{"formula": "Ba3Sr2Au2", "sg": "C2/m", "xc": "r2SCAN", "log-log slope of magnetic moment versus volume": -0.42}
{"formula": "MnCu2Zn6", "sg": "C2/m", "case": "(010) surface, 5.7 Å film", "xc": "PBEsol", "remark": "not the ground state", "work function [eV]": 4.3}
{"formula": "monoclinic Na2BiInS4", "sg": "P2/m", "xc": "r2SCAN", "n(S 3p) per atom summed over filled states": 4.9, "normalized first moment of the occupied S 3p projected density of states about the VBM [eV]": -2.12}
{"formula": "Al3NO3 glass", "case": "H at an interstitial site", "xc": "HSE06", "remark": "this method failed its lab check in oxides; a learned potential made the glass; the carrier often lies away from the defect; often metastable", "standard deviation of the (+1/0) trap level above EV among sites [eV]": 0.46}
{"formula": "tetragonal Sc8GeAs5", "sg": "I-4", "xc": "LDA", "density of states N(E) averaged over approximately EF ± 0.4 eV [states/eV per atom]": 0.876}
{"formula": "C30H22Co2N4O10", "sg": "P-1", "xc": "r2SCAN+rVV10", "energy above hull (E_hull) [meV/atom]": 189, "atomisation energy per atom [eV atom⁻¹]": 5.33, "density [g/cm^3]": 1.86}
{"formula": "bilayer with WSe2 on top of BiTeCl", "xc": "r2SCAN+rVV10", "remark": "unreliable, as it has next to no gap", "Eb [meV/Å²]": 12.4, "interlayer distance [Å]": 3.40}
{"formula": "B3N3H3Br3", "sg": "Pnma", "xc": "r2SCAN+rVV10", "max. phonon frequency [1/cm]": 3539, "highest zone-centre LO frequency [1/cm]": 3539, "first moment of the normalized phonon density of states [1/cm]": 838, "Debye temperature from the mean phonon frequency [K]": 1607, "largest gap in the phonon spectrum [1/cm]": 2019, "zero-point energy [meV/atom]": 155.8}
{"formula": "GaN", "case": "S-As pair (S_N–As_N)", "xc": "r2SCAN", "binding energy (positive if bound) for (As_N-S_N)^{2+} formed from As_N^{+} + S_N^{+} [eV]": -0.29, "binding energy (positive if bound) for (As_N-S_N)^{+} formed from As_N^{0} + S_N^{+} [eV]": -0.03}
{"formula": "Y6Ge2BiSe3", "sg": "C2/m", "xc": "r2SCAN+rVV10", "avg. Bader charge (Y) [e]": 1.74, "avg. Bader charge (Ge) [e]": -2.12, "avg. Bader charge (Bi) [e]": -1.69, "avg. Bader charge (Se) [e]": -1.51}
{"formula": "tetragonal VW5Cr4", "sg": "P4/mmm", "xc": "r2SCAN", "imaginary part of the dielectric constant due to interband transitions at 0.5 eV": 88, "imaginary part of the dielectric constant due to interband transitions at 0.75 eV": 40, "imaginary part of the dielectric constant due to interband transitions at 1 eV": 55, "imaginary part of the dielectric constant due to interband transitions at 1.25 eV": 43, "imaginary part of the dielectric constant due to interband transitions at 1.5 eV": 33, "imaginary part of the dielectric constant due to interband transitions at 2 eV": 29}
{"formula": "Ba2CrTaS6", "sg": "R-3m", "xc": "r2SCAN", "avg. Bader charge (Ba) [e]": 1.56, "avg. Bader charge (Cr) [e]": 1.40, "avg. Bader charge (Ta) [e]": 2.22, "avg. Bader charge (S) [e]": -1.12}